Formula; Symmetry; Functional; Bulk modulus [GPa]
Ba8Ni2Au; C2/m, monoclinic; DFT-r2SCAN; 14
BaAlInPo4; P4222, tetragonal; PET-MAD-S 1.6 (machine-learned potential); 22
Ca2RuNi2; Immm; DFT-PBEsol; 85
CaCrTeO6; P-31c; DFT-r2SCAN; 113
Mg2Zr2Rh3; R-3m, rhombohedral; DFT-r2SCAN; 112
Ti6Co5Rh; Immm, orthorhombic; DFT-r2SCAN; 168
ScHfW4; F-43m, cubic; DFT-r2SCAN; 211
Sr2ScO3F; P4/nmm, tetragonal; DFT-r2SCAN; 105